CuZn2AlTe4 (I-42m), Si on Al's site by r2SCAN+rVV10 with HSE06 band edges → zero phonon line (hole capture at charge 0) 1.35 eV, relaxation energy (hole capture at charge 0) 0.24 eV, mean phonon energy (hole capture at charge 0) 17 meV, lower bound on the Huang Rhys factor (hole capture at charge 0) 14.7, classical barrier to nonradiative capture (hole capture at charge 0) 1.24 eV, emission peak if radiative (hole capture at charge 0) 1.10 eV
Ag₂MgGeS₄ (Pmn2₁, #31), electron carriers by r2SCAN+SOC → Seebeck coefficient at 600 K (doping 1e+18 per cm³) -406 μV/K, Seebeck coefficient at 600 K (doping 1e+19 per cm³) -216 μV/K, Seebeck coefficient at 600 K (doping 1e+20 per cm³) -76 μV/K